First-principles data

Formula	Symmetry	Theory	Result
HfTiNiSi3	Amm2, No. 38	HSE06	unit cell volume 178.3 Å³; number of atoms in the cell 12
YTa2Ga4	I4/mmm, No. 139	r2SCAN	volume of the conventional unit cell (Z = 2) 248.8 Å³; volume per atom 17.77 Å³
Ca2Pb3Bi2O2	P-4m2, No. 115	HSE12s	unit cell volume 235.0 Å³; number of formula units Z 1; volume per atom 26.11 Å³
half-Heusler YPtSb	-	r2SCAN	unit-cell volume 285.5 Å³; number of atoms in the cell 12
In4Co4BiSb3	P-43m, No. 215	PET-OMat-S (machine-learned potential)	unit cell volume 244.4 Å³; number of formula units Z 1
fcc Li	-	LDA	unit-cell volume (4 atoms) 74.84 Å³
Gd15MgTi15SiO48	P1, No. 1	r2SCAN+U	cell volume (Z = 1) 933.6 Å³
LaTc4Ge2	Cmmm, No. 65	r2SCAN	unit cell volume (Z = 2) 250.5 Å³